monoclinic In2Mg4Sr3 (C2/m, No. 12) by r²SCAN => interband contribution to ε2 at 3 eV 11, interband contribution to ε2 at 5 eV 2.4
orthorhombic Ir5NiZr6 (Immm, No. 71) by r²SCAN => interband contribution to ε2 at 0.5 eV 98, interband contribution to ε2 at 0.75 eV 74, interband contribution to ε2 at 1 eV 38, interband contribution to ε2 at 1.25 eV 23, interband contribution to ε2 at 1.5 eV 19, interband contribution to ε2 at 2 eV 12
cubic SnNi4Mg (F-43m, No. 216) by r²SCAN => interband contribution to ε2 at 0.5 eV 123, interband contribution to ε2 at 0.75 eV 53, interband contribution to ε2 at 1 eV 48, interband contribution to ε2 at 1.25 eV 37, interband contribution to ε2 at 1.5 eV 23, interband contribution to ε2 at 2 eV 13
orthorhombic Ir6Ta5Mg (Immm, No. 71) by r²SCAN => interband contribution to ε2 at 0.5 eV 25, interband contribution to ε2 at 0.75 eV 29, interband contribution to ε2 at 1 eV 34, interband contribution to ε2 at 1.25 eV 38, interband contribution to ε2 at 1.5 eV 36, interband contribution to ε2 at 2 eV 32
Ca2BiSb (R3m) by r2SCAN+rVV10 => interband contribution to ε2 at 3 eV 9.3, interband contribution to ε2 at 5 eV 7.0
orthorhombic Ga2Ag9La3 (Immm, No. 71) by r²SCAN => interband contribution to ε2 at 0.5 eV 87, interband contribution to ε2 at 0.75 eV 66, interband contribution to ε2 at 1 eV 49, interband contribution to ε2 at 1.25 eV 33, interband contribution to ε2 at 1.5 eV 24, interband contribution to ε2 at 2 eV 15
tetragonal RuW4Ta5 (P4/mmm, No. 123) by r²SCAN => interband contribution to ε2 at 0.5 eV 80, interband contribution to ε2 at 0.75 eV 42, interband contribution to ε2 at 1 eV 41, interband contribution to ε2 at 1.25 eV 43, interband contribution to ε2 at 1.5 eV 27, interband contribution to ε2 at 2 eV 21
GdB12 (Fm-3m) by r²SCAN => interband contribution to ε2 at 0.5 eV 43, interband contribution to ε2 at 0.75 eV 16, interband contribution to ε2 at 1 eV 7.8, interband contribution to ε2 at 1.25 eV 3.6, interband contribution to ε2 at 1.5 eV 2.1, interband contribution to ε2 at 2 eV 6.3
monoclinic NiSr3C4 (C2/m, No. 12) by r²SCAN => interband contribution to ε2 at 0.5 eV 15, interband contribution to ε2 at 0.75 eV 13, interband contribution to ε2 at 1 eV 7.4, interband contribution to ε2 at 1.25 eV 8.6, interband contribution to ε2 at 1.5 eV 8.5, interband contribution to ε2 at 2 eV 6.0
trigonal Cu2IrMg3 (P-3m1, No. 164) by r²SCAN => interband contribution to ε2 at 3 eV 7.4, interband contribution to ε2 at 5 eV 3.7
hexagonal VTaGe (P-62m, No. 189) by r²SCAN => interband contribution to ε2 at 3 eV 16, interband contribution to ε2 at 5 eV 10
cubic Fe4VTa (F-43m, No. 216) by r²SCAN => interband contribution to ε2 at 0.5 eV 79, interband contribution to ε2 at 0.75 eV 52, interband contribution to ε2 at 1 eV 39, interband contribution to ε2 at 1.25 eV 38, interband contribution to ε2 at 1.5 eV 42, interband contribution to ε2 at 2 eV 29
tetragonal VHfSb (I4/mmm, No. 139) by r²SCAN => interband contribution to ε2 at 3 eV 11, interband contribution to ε2 at 5 eV 11
Pd6InAs (P4/mmm) by r²SCAN => interband contribution to ε2 at 0.5 eV 46, interband contribution to ε2 at 0.75 eV 47, interband contribution to ε2 at 1 eV 62, interband contribution to ε2 at 1.25 eV 44, interband contribution to ε2 at 1.5 eV 41, interband contribution to ε2 at 2 eV 35
orthorhombic AuMg5Y6 (Cmmm, No. 65) by r²SCAN => interband contribution to ε2 at 3 eV 9.1, interband contribution to ε2 at 5 eV 5.3
monoclinic Zr2Hf3MgN6 (C2/m, No. 12) by r²SCAN => interband contribution to ε2 at 3 eV 2.2, interband contribution to ε2 at 5 eV 3.9